DFT results

Formula & Symmetry & Theory & Film's extinction coefficient k at 365 nm & Film's refractive index n at 365 nm \\
\hline
Na$_2$Ga$_2$Ge & Cmcm & r2SCAN, with independent particles & 2.42 & 2.20 \\
Ti$_2$NbO$_3$ & P$\bar{6}$2m & r2SCAN+U, with independent particles & 2.61 & 2.14 \\
Ag$_2$GeTe$_2$Se & Imm2 & r2SCAN+rVV10, with independent particles & 1.21 & 2.96 \\